First-principles data

## Cs2ZnO2 in I4/mmm
r²SCAN results
unit cell volume: 268.3 Å³
number of atoms in the cell: 10

## B2 C14 Ca1 in Cmm2
r²SCAN results
unit cell volume (34 atoms): 383.2 Å³

## Te1 Ti3 in Cmcm
HSE06 results
cell volume (Z = 4): 291.3 Å³
volume per atom: 18.20 Å³

## Lu4SO7 in Cm
r²SCAN results
unit cell volume (24 atoms): 320.2 Å³

## Cd2 S2 Se2 Sn1 in Fmm2
LAK results
unit cell volume: 831.0 Å³
number of atoms in the cell: 28

## Li2GeTe3 in Cmc21
HSE06 results
conventional cell volume (24 atoms): 734.2 Å³
volume per atom: 30.59 Å³

## Ti2Ta2Nb2C3 in C2/m
GGA-PBEsol results
unit-cell volume (18 atoms): 241.3 Å³

## Ca3 N4 Sr1 Zn2 in Amm2
PET-OMAD-S (machine-learned potential) results
cell volume V: 328.3 Å³
number of atoms in the cell: 20
volume per atom: 16.42 Å³